{"compound": "Pd6Cu2B", "space_group": "Fm-3m", "system": "on the lattice of Pd6Ag2B", "method": "mBEEF", "D(E) averaged from about 0.2 eV below to about 0.2 eV above EF [states/eV per atom]": 0.482}
{"compound": "h-BN monolayer on a Td-WTe2 electrode", "method": "r2SCAN+rVV10", "unrelaxed interfacial cleavage energy [J/m²]": 0.255, "sheet-to-surface distance [angstrom]": 3.489, "contact work function [eV]": 4.632, "vacuum level (VL) shift due to the added sheet [eV]": -0.191}
{"compound": "Sr3Lu2O6", "space_group": "I4/mmm", "system": "holes", "method": "r2SCAN + SOC", "Seebeck coefficient S at T = 600 K and doping concentration 1e+18 cm⁻³ [μV K⁻¹]": 756, "Seebeck coefficient S at T = 600 K and doping concentration 1e+19 cm⁻³ [μV K⁻¹]": 558, "Seebeck coefficient S at T = 600 K and doping concentration 1e+20 cm⁻³ [μV K⁻¹]": 360, "Seebeck coefficient S at T = 600 K and doping concentration 1e+21 cm⁻³ [μV K⁻¹]": 171}
{"compound": "(110) Cd4Te3S surface", "space_group": "Pmn21", "system": "top layer Te, then Cd and Te, from the bulk band edges", "method": "r2SCAN+rVV10", "surface electron affinity [eV]": 4.4}